First-principles data

TaLa2LiO6 in C2/m by DFT (r2SCAN) => unit-cell volume 255.2 Å³, number of atoms in the cell 20, volume per atom 12.76 Å³